Computed values

1. hexagonal CaCdSn [P6₃mc]: WC lowest optical phonon frequency at Γ (imaginary shown as negative) 74.23 cm⁻¹